Calculated properties

Calculations on CeCu2Sn2 (space group P4/nmm) with r²SCAN yield a calculated band gap of 0.00 eV.

Calculations on Zn₂Sn₂SbP₃ (space group C2) with r²SCANh yield a calculated band gap of 1.15 eV.

With r²SCANh, we obtain for RbAgO₂ (space group C2/c) a calculated band gap of 2.46 eV.

Calculations on Mg₃Zn₈In (space group P3m1) with r²SCAN yield a calculated band gap of 0.00 eV.

Calculations on MgPtO₃ (space group R3c) with HSE yield a calculated band gap of 2.82 eV.

With r²SCAN+rVV10, we obtain for BaSmCl₅ (space group C2/c) (remark: 4f levels left out) a calculated band gap of 4.39 eV.

Calculations on LiCdI₃ (space group C2/m) with CAM-B3LYP yield a calculated band gap of 6.74 eV.

Calculations on Bi₂FeAlO₆ (space group R3) with HSE yield a calculated band gap of 3.39 eV.

Calculations on Sn2Ge3S2Se3 (space group R3m) (at 0.5 GPa) with DFT-LDA (remark: doubtful: the gap is so narrow that the bands may be crossed or inverted) yield a calculated band gap of 0.12 eV.

With HSE, we obtain for a disordered solid solution of Gd₀.₇₅Dy₀.₂₅VO₃ (space group Pnma) (remark: 4f levels left out) a calculated band gap of 2.41 eV.

With DFT-LDA, we obtain for Pb₂Sn₂HgSe₅ (space group Cm) (in the Pb₂Sn₂HgS₅ lattice) a calculated band gap of 0.00 eV.

With GGA-PBEsol, we obtain for La₂AlSi₂ (space group Immm) (in the Y₂AlSi₂ lattice) a calculated band gap of 0.00 eV.

Calculations on Rh6CuIn5 (space group Cmmm) with HSE yield a calculated band gap of 0.00 eV.

Calculations on Cs₂KScAs₂ (space group Ibam) with HSE yield a calculated band gap of 1.87 eV.

Calculations on the Ge₂Si (101̄0) surface (space group P3̄m1) (slab thickness 13.7 Å, H-passivated) with DFT-LDA yield a calculated band gap of 0.79 eV.

Calculations on RbAgH₂I₄ (space group I222) with HSE yield a calculated band gap of 3.98 eV.